DFT results

We ran PBEsol+DMFT on the (10-10) surface plane of As3BaMn3 in P63/m, No. 176 (15.0 Å film) and found that its electronic heat capacity coefficient γ is 51.394 mJ/(mol K²).
We ran PBEsol+DMFT on the (001) surface plane of marcasite-type nickel diselenide (NiSe2) (5.4 Å film) and found that its electronic heat capacity coefficient γ is 6.327 mJ/(mol K²).